Computed values

Compound & Symmetry & Functional & Remark & Result \\
\hline
GaAlP2 & R3m, #160 & GFN1-xTB (tight binding) & - & cell volume V (hexagonal axes) 1052 Å³; number of formula units Z 12; volume per atom 21.92 Å³ \\
V2PdLi & P4/mmm, #123 & hybrid DFT (HSE06) & - & unit cell volume (4 atoms) 52.06 Å³ \\
W2Ru & P-3m1 & DFT (PBEsol) & - & unit-cell volume 90.36 Å³; number of atoms in the cell 6 \\
TaHf2S4Se2 & Cm, #8 & HSE06+D3(BJ) & - & unit cell volume (Z = 2) 375.8 Å³ \\
Mn2Zr2O7 & Ima2, #46 & PBE+U & - & unit cell volume 611.2 Å³; number of atoms in the cell 44; volume per atom 13.89 Å³ \\
HgBe3S2Te2 & P3m1, #156 & DFT-LDA & doubtful: it relaxed to a cell whose proportions differ from the given one's by over 8% & unit-cell volume (8 atoms) 160.5 Å³ \\
Na2ScGaS4 & I-4 & DFT-LDA & - & unit cell volume 371.7 Å³; number of formula units Z 2 \\
HfV2PtS8 & C2/m & hybrid DFT (HSE06) & - & volume of the conventional unit cell 482.6 Å³; number of formula units Z 2; volume per atom 20.11 Å³ \\
Sr2BiSbSe5 & Cmc21, #36 & r2SCAN+rVV10 & - & unit-cell volume (Z = 4) 1043 Å³ \\
CdScHf2N2 & P63/mmc, #194 & DFT (r2SCAN) & - & volume of the conventional unit cell 179.9 Å³; number of atoms in the cell 12 \\
Ti5Se4 & I4/m, #87 & DFT (PBE) & - & unit-cell volume (Z = 2) 330.1 Å³; volume per atom 18.34 Å³ \\
W & - & GFN1-xTB (tight binding) & - & unit cell volume 34.15 Å³; number of atoms in the cell 2 \\